Simulation summary

## Cu2GaAlSe4 (I-42m), at 600 K
r2SCAN results
cubic anharmonic force as a percentage of the harmonic force at classical thermal displacements: 29
percentage contribution of four-phonon processes to the scattering of heat-carrying phonons: 25
wave-like tunneling share of κL in percent: 5

## CaCuO3Sr (#12)
HSE06 results
calculated energy gap: 3.15 eV

## PtS2Se2Ti (#156)
rVV10 results
lowest zone-center optical phonon frequency (negative if imaginary): 31.10 cm-1

## Ag5Mg6Rh (#71)
r2SCAN results
ρλ figure of merit along the worst transport axis: 13.8 ×10⁻¹⁶ Ω m²

## Os3Sc2Si (#194)
r2SCAN results
compression modulus: 216 GPa

## K2NiF4-type Ca2GeO4, Ge self-interstitial (Ge_i)
r²SCAN with HSE06 band edges results
trap level Et − Ev (2+/4+): 2.39 eV
trap depth Ec − Et (2+/4+): 2.69 eV
trap level Et − Ev (0/2+): 3.29 eV
trap depth Ec − Et (0/2+): 1.79 eV
trap level Et − Ev (-/0): 3.57 eV
trap depth Ec − Et (-/0): 1.51 eV

## CsPZn (#187)
PBEsol results
V/N: 27.3 Å3/atom

## Cd3S2Se (#43), H interstitial (H_i)
DD-RSH-CAM results
remark: further charges may be stable
trap level Et − Ev (-/+): 2.33 eV
trap depth Ec − Et (-/+): 0.10 eV